With r2SCAN+rVV10, we obtain for C12H32Br2CuO10 (space group P-1) a unit cell volume of 505.6 Å³ and a number of atoms in the cell of 57.
Calculations on IrVSb (space group F-43m) with DFT (r2SCAN) yield a unit cell volume (12 atoms) of 225.6 Å³.
Calculations on beta-manganese dioxide with DFT (r2SCAN) yield a conventional cell volume of 54.96 Å³ and a number of atoms in the cell of 6.
With MACE-MPA-0 (machine-learned potential), we obtain for Ni2TlS2 (space group I4/mmm) a unit cell volume of 181.5 Å³ and a number of formula units Z of 2.